DFT results

Within r²SCAN+rVV10, ordered AlP0.25As0.75 in Amm2, orthorhombic is found to have a unit-cell volume (16 atoms) of 354.0 Å³ and a volume per atom of 22.13 Å³. Within MACE-MPA-0 (machine-learned potential), AuFeF6 in R-3, rhombohedral is found to have a cell volume V (hexagonal axes, 24 atoms) of 367.5 Å³. Cd7S4Se3 in R3m was studied in r2SCAN, where its unit cell volume (hexagonal axes) equals 1127 Å³ and its number of formula units Z equals 3. Within HSE06+D3, In2CaSe4 in I-4, tetragonal is found to have a cell volume (14 atoms) of 378.4 Å³ and a volume per atom of 27.03 Å³. In4Sb3P in Pmm2 was studied in r²SCAN+rVV10, where its volume of the conventional unit cell equals 257.7 Å³ and its number of formula units Z equals 1. Within r2SCAN, ordered In0.4Ga0.6As0.8Sb0.2 in Cm, monoclinic is found to have a cell volume V of 522.6 Å³ and a number of atoms in the cell of 20. Within r2SCAN, Hf4GaSi in P4/mcc is found to have a conventional cell volume (12 atoms) of 228.0 Å³. Within r2SCAN, Al5CuIrBa in Imm2, orthorhombic is found to have a unit cell volume (16 atoms) of 308.8 Å³. AgPd3Fe in Cmcm, orthorhombic was studied in PBEsol, where its volume of the unit cell equals 289.7 Å³ and its number of formula units Z equals 4. Within HSE06, RuAgYbSi2 in F222, orthorhombic is found to have a unit cell volume (Z = 4) of 346.0 Å³. Within HSE06, AgCa2NaSb2 in Pmc21, orthorhombic is found to have a cell volume of 322.1 Å³, a number of formula units Z of 2 and a volume per atom of 26.84 Å³. Within r²SCAN+rVV10, SrPdSb in P63/mmc is found to have a unit cell volume (Z = 2) of 161.8 Å³. BiSbS2Cl2 in Pmc21, orthorhombic was studied in r²SCAN+D4, where its unit-cell volume equals 309.2 Å³, its number of formula units Z equals 2 and its volume per atom equals 25.77 Å³. AuPdCuMg in Pmmm, orthorhombic was studied in rMS-RPBEl, where its cell volume (4 atoms) equals 59.65 Å³. Within HSE06, InIr4Y in F-43m, cubic is found to have a volume of the conventional unit cell of 412.9 Å³, a number of formula units Z of 4 and a volume per atom of 17.20 Å³. Within PBEsol, Ga2AsBi in I-42d, tetragonal is found to have a cell volume of 428.4 Å³ and a number of formula units Z of 4.